Simulation summary

| Compound | Symmetry | Functional | Result |
|---|---|---|---|
| Ba$_{2}$S$_{3}$ | I4$_{1}$md | SevenNet-0+D3(BJ) (machine-learned potential) | unit-cell volume 569.4 Å³; number of formula units Z 4 |
| Tl2ZrF6 | P-3m1 | AM05 | unit cell volume 161.1 Å³; number of formula units Z 1; volume per atom 17.90 Å³ |